First-principles data

With r2SCAN+rVV10, we obtain for C6H16FeN2O6P2 in P-1, triclinic a per-atom electron population of the occupied C(2p) states of 3.0, a C 2p-band center vs. VBM (occupied states) of -6.26 eV, a per-atom electron population of the occupied P(3p) states of 2.6, a P 3p-band center vs. VBM (occupied states) of -4.16 eV, a per-atom electron population of the occupied O(2p) states of 4.4 and an O 2p-band center vs. VBM (occupied states) of -5.47 eV.
Calculations on C4H3BrN2O in P21/c, monoclinic with r2SCAN+rVV10 yield a per-atom electron population of the occupied C(2p) states of 2.3, a C 2p-band center vs. VBM (occupied states) of -5.85 eV, a per-atom electron population of the occupied H(1s) states of 0.6, a H 1s-band center vs. VBM (occupied states) of -6.78 eV, a per-atom electron population of the occupied O(2p) states of 4.7 and an O 2p-band center vs. VBM (occupied states) of -3.02 eV.
With r²SCAN, we obtain for La3Zn2Ge4 in C2/m a per-atom electron population of the occupied Ge(4s) states of 1.4, an occupied Ge 4s band centre relative to E_F of -8.65 eV, a per-atom electron population of the occupied Ge(4p) states of 3.1 and an occupied Ge 4p band centre relative to E_F of -2.63 eV.
With r²SCAN, we obtain for Ga1 La4 N1 Zn1 in Cmcm, orthorhombic a per-atom electron population of the occupied La(5d) states of 2.0, an occupied La 5d band centre relative to E_F of -1.61 eV, a per-atom electron population of the occupied La(4f) states of 0.2, an occupied La 4f band centre relative to E_F of -1.56 eV, a per-atom electron population of the occupied Zn(3d) states of 9.9 and an occupied Zn 3d band centre relative to E_F of -7.13 eV.
With r²SCAN, we obtain for Cu3SnS4 in I-42m a per-atom electron population of the occupied Cu(3d) states of 9.6, an occupied Cu 3d band centre relative to E_F of -2.15 eV, a per-atom electron population of the occupied Sn(5s) states of 1.3, an occupied Sn 5s band centre relative to E_F of -8.69 eV, a per-atom electron population of the occupied Sn(5p) states of 2.0 and a per-atom electron population of the occupied S(3p) states of 4.8.
Calculations on Al1 Au2 In1 Li2 Sc2 in P-4m2, tetragonal with r²SCAN yield a per-atom electron population of the occupied In(5p) states of 3.0, an In 5p-band center vs. VBM (occupied states) of -2.49 eV, a per-atom electron population of the occupied Al(3p) states of 2.9 and an Al 3p-band center vs. VBM (occupied states) of -2.60 eV.
Calculations on C2 V3 in Cmcm, orthorhombic with r²SCAN yield a per-atom electron population of the occupied V(3d) states of 3.9, an occupied V 3d band centre relative to E_F of -2.80 eV, a per-atom electron population of the occupied C(2p) states of 3.4 and an occupied C 2p band centre relative to E_F of -4.56 eV.
Calculations on Ga1 Sc1 Sn1 Zn1 in Pmmm, orthorhombic with r²SCAN yield a per-atom electron population of the occupied Sc(3d) states of 2.2, an occupied Sc 3d band centre relative to E_F of -2.14 eV, a per-atom electron population of the occupied Zn(3d) states of 10, an occupied Zn 3d band centre relative to E_F of -7.75 eV, a per-atom electron population of the occupied Ga(4s) states of 1.3 and an occupied Ga 4s band centre relative to E_F of -6.36 eV.
Calculations on As1 La4 Rh1 Te2 in P2/m, monoclinic with r2SCAN+rVV10 yield a per-atom electron population of the occupied La(5d) states of 2.0, a per-atom electron population of the occupied La(4f) states of 0.2, an occupied La 4f band centre relative to E_F of -2.22 eV, a per-atom electron population of the occupied Rh(4d) states of 8.4, an occupied Rh 4d band centre relative to E_F of -2.57 eV and a per-atom electron population of the occupied As(4s) states of 1.5.
With r²SCAN, we obtain for LaYbS3 in Pnma a per-atom electron population of the occupied S(3p) states of 4.7 and a S 3p-band center vs. VBM (occupied states) of -1.82 eV.
With r²SCAN, we obtain for Au3 Ba2 In5 in Ibam, orthorhombic a per-atom electron population of the occupied Ba(5p) states of 6.0, an occupied Ba 5p band centre relative to E_F of -13.75 eV, a per-atom electron population of the occupied Au(5d) states of 9.7, an occupied Au 5d band centre relative to E_F of -4.63 eV, a per-atom electron population of the occupied In(5s) states of 1.3 and an occupied In 5s band centre relative to E_F of -5.39 eV.
Calculations on Pt1 Ru1 Ti1 in Amm2, orthorhombic with r²SCAN yield a per-atom electron population of the occupied Ti(3d) states of 2.8, an occupied Ti 3d band centre relative to E_F of -2.30 eV, a per-atom electron population of the occupied Ru(4d) states of 7.4, an occupied Ru 4d band centre relative to E_F of -2.34 eV, a per-atom electron population of the occupied Pt(5d) states of 8.8 and an occupied Pt 5d band centre relative to E_F of -4.03 eV.
Calculations on LaYCo2Sn2C in Cm with r²SCAN yield a per-atom electron population of the occupied Co(3d) states of 7.9, an occupied Co 3d band centre relative to E_F of -1.88 eV, a per-atom electron population of the occupied Sn(5s) states of 1.4, an occupied Sn 5s band centre relative to E_F of -7.71 eV, a per-atom electron population of the occupied Sn(5p) states of 2.9 and an occupied Sn 5p band centre relative to E_F of -2.71 eV.
With r²SCAN, we obtain for Sr2CaPd4Zn3 in P-4m2 a per-atom electron population of the occupied Pd(4d) states of 9.7, an occupied Pd 4d band centre relative to E_F of -3.07 eV, a per-atom electron population of the occupied Zn(3d) states of 10 and an occupied Zn 3d band centre relative to E_F of -7.34 eV.
Calculations on BaAgAuBi2 in P21/m with r2SCAN+rVV10 yield a per-atom electron population of the occupied Ba(5p) states of 6.0, an occupied Ba 5p band centre relative to E_F of -14.05 eV, a per-atom electron population of the occupied Ag(4d) states of 9.8, an occupied Ag 4d band centre relative to E_F of -5.06 eV, a per-atom electron population of the occupied Au(5d) states of 9.7 and an occupied Au 5d band centre relative to E_F of -4.57 eV.
Calculations on Cs2 La1 O12 Pu3 in C2/m, monoclinic with r2SCAN+U yield a per-atom electron population of the occupied Pu(6d) states of 1.6, a Pu 6d-band center vs. VBM (occupied states) of -3.49 eV, a per-atom electron population of the occupied Pu(5f) states of 4.7, a Pu 5f-band center vs. VBM (occupied states) of -1.97 eV, a per-atom electron population of the occupied O(2p) states of 4.5 and an O 2p-band center vs. VBM (occupied states) of -2.44 eV.
Calculations on Ba2IrPtSn4 in Amm2 with r²SCAN yield a per-atom electron population of the occupied Ba(5p) states of 6.0, an occupied Ba 5p band centre relative to E_F of -13.95 eV, a per-atom electron population of the occupied Ir(5d) states of 8.3, an occupied Ir 5d band centre relative to E_F of -2.42 eV, a per-atom electron population of the occupied Pt(5d) states of 9.1 and an occupied Pt 5d band centre relative to E_F of -3.47 eV.
Calculations on La2Rh5Ge4 in Fmmm with r²SCAN yield a per-atom electron population of the occupied Ge(4s) states of 1.4, an occupied Ge 4s band centre relative to E_F of -9.50 eV, a per-atom electron population of the occupied Ge(4p) states of 2.7 and an occupied Ge 4p band centre relative to E_F of -3.82 eV.
Calculations on Ag2 Ca1 Ga1 in Pnma, orthorhombic with r²SCAN yield a per-atom electron population of the occupied Ag(4d) states of 9.8, an occupied Ag 4d band centre relative to E_F of -5.22 eV, a per-atom electron population of the occupied Ga(4s) states of 1.5, an occupied Ga 4s band centre relative to E_F of -6.60 eV, a per-atom electron population of the occupied Ga(4p) states of 3.1 and an occupied Ga 4p band centre relative to E_F of -2.44 eV.
With r²SCAN, we obtain for Pt2 Sc3 Zn1 in P-3m1, trigonal a per-atom electron population of the occupied Sc(3d) states of 1.9, an occupied Sc 3d band centre relative to E_F of -2.47 eV, a per-atom electron population of the occupied Pt(5d) states of 9.0, an occupied Pt 5d band centre relative to E_F of -3.77 eV, a per-atom electron population of the occupied Zn(3d) states of 9.9 and an occupied Zn 3d band centre relative to E_F of -7.46 eV.
With r2SCAN+rVV10, we obtain for Au2 Ca6 N1 S1 in P21/c, monoclinic a per-atom electron population of the occupied Au(5d) states of 9.9, an occupied Au 5d band centre relative to E_F of -4.57 eV, a per-atom electron population of the occupied N(2p) states of 4.9, an occupied N 2p band centre relative to E_F of -2.40 eV, a per-atom electron population of the occupied S(3p) states of 5.4 and an occupied S 3p band centre relative to E_F of -4.02 eV.
With r²SCAN, we obtain for Bi2 F2 O9 Rb2 Se3 in Cm, monoclinic a per-atom electron population of the occupied Rb(4p) states of 6.0, a Rb 4p-band center vs. VBM (occupied states) of -8.68 eV, a per-atom electron population of the occupied Bi(6s) states of 1.8, a Bi 6s-band center vs. VBM (occupied states) of -8.17 eV, a per-atom electron population of the occupied Bi(6p) states of 1.2 and a Bi 6p-band center vs. VBM (occupied states) of -4.30 eV.
With r2SCAN+rVV10, we obtain for Br6 Na3 Y1 in P21/c, monoclinic a per-atom electron population of the occupied Y(4d) states of 1.7, a per-atom electron population of the occupied Br(4p) states of 5.6 and a Br 4p-band center vs. VBM (occupied states) of -1.16 eV.
Calculations on Fe1 In1 Y2 in P4/mmm, tetragonal with r²SCAN yield a per-atom electron population of the occupied Y(4d) states of 2.2, an occupied Y 4d band centre relative to E_F of -1.67 eV, a per-atom electron population of the occupied Fe(3d) states of 6.7, an occupied Fe 3d band centre relative to E_F of -2.22 eV, a per-atom electron population of the occupied In(5s) states of 1.2 and an occupied In 5s band centre relative to E_F of -5.70 eV.
Calculations on Fe4 Hf3 V1 in P4/mmm, tetragonal with r²SCAN yield a per-atom electron population of the occupied Hf(5d) states of 3.2, an occupied Hf 5d band centre relative to E_F of -2.39 eV, a per-atom electron population of the occupied V(3d) states of 3.9, an occupied V 3d band centre relative to E_F of -2.21 eV, a per-atom electron population of the occupied Fe(3d) states of 6.8 and an occupied Fe 3d band centre relative to E_F of -2.06 eV.
Calculations on Gd1 Pd1 Tl1 in P-62m, hexagonal with r²SCAN yield a per-atom electron population of the occupied Tl(6s) states of 1.3, an occupied Tl 6s band centre relative to E_F of -7.00 eV, a per-atom electron population of the occupied Tl(6p) states of 2.1 and an occupied Tl 6p band centre relative to E_F of -2.27 eV.
Calculations on Ba1 Cl10 Eu2 Sr2 in I4/mmm, tetragonal with r2SCAN+rVV10 yield a per-atom electron population of the occupied Ba(5p) states of 5.7, a Ba 5p-band center vs. VBM (occupied states) of -14.35 eV, a per-atom electron population of the occupied Eu(5d) states of 0.8, a Eu 5d-band center vs. VBM (occupied states) of -5.76 eV, a per-atom electron population of the occupied Eu(4f) states of 7.0 and a Eu 4f-band center vs. VBM (occupied states) of -0.11 eV.
With r²SCAN, we obtain for Sc2Ru5B2Sb in P4/mbm a per-atom electron population of the occupied Sb(5s) states of 1.4, an occupied Sb 5s band centre relative to E_F of -10.84 eV, a per-atom electron population of the occupied Sb(5p) states of 3.2 and an occupied Sb 5p band centre relative to E_F of -4.62 eV.
With r2SCAN+U, we obtain for Bi4 Co6 O19 in R3, rhombohedral a per-atom electron population of the occupied O(2p) states of 4.9 and an occupied O 2p band centre relative to E_F of -3.12 eV.
Calculations on Cs1 In7 S9 in Pmmn, orthorhombic with r2SCAN+rVV10 yield a per-atom electron population of the occupied Cs(5p) states of 6.0, a Cs 5p-band center vs. VBM (occupied states) of -8.01 eV, a per-atom electron population of the occupied In(5s) states of 1.0, an In 5s-band center vs. VBM (occupied states) of -5.32 eV, a per-atom electron population of the occupied In(5p) states of 1.6 and a per-atom electron population of the occupied S(3p) states of 4.7.
Calculations on Al2 Ga1 Ni6 in P-3m1, trigonal with r²SCAN yield a per-atom electron population of the occupied Al(3p) states of 2.5 and an occupied Al 3p band centre relative to E_F of -4.32 eV.
Calculations on Au3 Ga1 Y2 Zn4 in P-4m2, tetragonal with r²SCAN yield a per-atom electron population of the occupied Y(4d) states of 2.3, an occupied Y 4d band centre relative to E_F of -2.44 eV, a per-atom electron population of the occupied Au(5d) states of 9.7, an occupied Au 5d band centre relative to E_F of -5.16 eV, a per-atom electron population of the occupied Zn(3d) states of 10 and an occupied Zn 3d band centre relative to E_F of -7.58 eV.